crystal  symmetry  theory  density of states within about 0.4 eV of the Fermi energy [states/eV per atom]
Ta2Sn3Te10  P-3m1  r2SCAN+rVV10  0.491